Calculated properties

Calculations on NaFeF₃ (space group Cmcm) with r2SCAN+U yield a conventional cell volume of 234.2 Å³ and a number of formula units Z of 4. With r2SCAN+rVV10, we obtain for TaRu₂In (space group P4/mmm) a conventional cell volume (4 atoms) of 63.75 Å³ and a volume per atom of 15.94 Å³. Calculations on Mn2CoNi (space group I-4m2) with DFT (PBEsol) (remark: doubtful) yield a conventional cell volume (8 atoms) of 85.72 Å³. With r2SCAN+rVV10, we obtain for Zr₂PbB (space group R3̄m) a conventional cell volume (hexagonal axes) of 237.4 Å³ and a number of atoms in the cell of 12. Calculations on Ag2MgSiTe4 (space group I-42m) with r2SCAN+rVV10 yield a conventional cell volume of 492.8 Å³, a number of atoms in the cell of 16 and a volume per atom of 30.80 Å³. With DFT (PBEsol), we obtain for Ge₅S₂SeTe₂ (space group C2/m) a conventional cell volume of 440.5 Å³, a number of formula units Z of 2 and a volume per atom of 22.03 Å³. Calculations on MgHfO₃ (space group R3c) with DFT (PBEsol) yield a conventional cell volume (hexagonal axes) of 341.4 Å³, a number of formula units Z of 6 and a volume per atom of 11.38 Å³. With DFT (PBEsol), we obtain for Pb4SSe2Te (space group Cmmm) a conventional cell volume (16 atoms) of 461.9 Å³. With EAM (force field), we obtain for Fe₆Pd₃PtNi₄ (space group P1) a conventional cell volume (14 atoms) of 172.1 Å³ and a volume per atom of 12.30 Å³. Calculations on ZrTiFeAl3 (space group R3m) with DFT (PBEsol) yield a conventional cell volume (hexagonal axes) of 279.5 Å³ and a number of atoms in the cell of 18. With MACE-MPA-0 (machine-learned potential), we obtain for fcc In a conventional cell volume of 108.8 Å³ and a number of atoms in the cell of 4. Calculations on BaPdP (space group P6₃/mmc) with DFT (PBEsol) yield a conventional cell volume of 141.0 Å³ and a number of atoms in the cell of 6. With r2SCAN+U, we obtain for SrCaMnTiO₆ (space group P2₁) a conventional cell volume of 222.2 Å³, a number of atoms in the cell of 20 and a volume per atom of 11.11 Å³. Calculations on LaAsO₄ (space group I4₁/amd) with r2SCAN+rVV10 yield a conventional cell volume of 356.1 Å³ and a number of formula units Z of 4. Calculations on MgHg₂S₃ (space group P3m1) with PET-OMAD-S (machine-learned potential) yield a conventional cell volume of 292.5 Å³ and a number of formula units Z of 2. With r2SCAN meta-GGA, we obtain for LaPt₂Zn₃ (space group C2/m) a conventional cell volume of 452.6 Å³, a number of atoms in the cell of 24 and a volume per atom of 18.86 Å³. Calculations on HfZr5AlAs2 (space group Amm2) with DFT (PBEsol) yield a conventional cell volume (Z = 2) of 353.8 Å³. With r2SCAN meta-GGA, we obtain for PbGe₂SiO₈ (space group Pmmm) a conventional cell volume (Z = 1) of 122.0 Å³. Calculations on La3ZnCd2Ga9 (space group F222) with r2SCAN meta-GGA yield a conventional cell volume (Z = 4) of 1251 Å³. With HSE06 hybrid DFT, we obtain for Ta₅In₃ (space group Cmmm) a conventional cell volume (16 atoms) of 303.4 Å³. Calculations on V₃Nb₂Al (space group P4/mmm) with DFT (PBEsol) yield a conventional cell volume (6 atoms) of 89.55 Å³ and a volume per atom of 14.93 Å³. Calculations on PtRh₂O₄ (space group P2/m) with r2SCAN meta-GGA yield a conventional cell volume (Z = 2) of 157.9 Å³ and a volume per atom of 11.28 Å³. With SevenNet-0 (machine-learned potential), we obtain for SiO₂ (space group I4₁/amd) a conventional cell volume (12 atoms) of 105.0 Å³. With r2SCAN meta-GGA, we obtain for Y(SH)₃ (space group P6₃/m) a conventional cell volume (14 atoms) of 222.3 Å³. Calculations on ZnGeAsP (space group I2₁2₁2₁) with HSE06 hybrid DFT yield a conventional cell volume of 342.2 Å³ and a number of formula units Z of 4. Calculations on Sr₁₇Cu₁₈HgP₁₈ (space group P3̄m1) with HSE06 hybrid DFT yield a conventional cell volume of 1120 Å³, a number of formula units Z of 1 and a volume per atom of 20.75 Å³. With rev-vdW-DF2, we obtain for ZnSnF₄ (space group C2) a conventional cell volume (24 atoms) of 352.6 Å³. With r2SCAN meta-GGA, we obtain for Sr2AgO2F (space group R-3m) a conventional cell volume (hexagonal axes, Z = 3) of 346.0 Å³ and a volume per atom of 19.22 Å³. Calculations on TiCu (space group P6̄m2) with RPBE yield a conventional cell volume (Z = 1) of 30.17 Å³ and a volume per atom of 15.09 Å³. With HSE06 hybrid DFT, we obtain for Nb₃Mo₂CrC₄N₂ (space group C2/m) (remark: not the ground state; doubtful) a conventional cell volume of 248.6 Å³, a number of atoms in the cell of 24 and a volume per atom of 10.36 Å³. Calculations on Ca₂N (space group P3̄m1) with r2SCAN+rVV10 yield a conventional cell volume (Z = 1) of 71.28 Å³ and a volume per atom of 23.76 Å³. Calculations on ZrNbZn (space group I4mm) with N12 yield a conventional cell volume of 107.6 Å³ and a number of formula units Z of 2.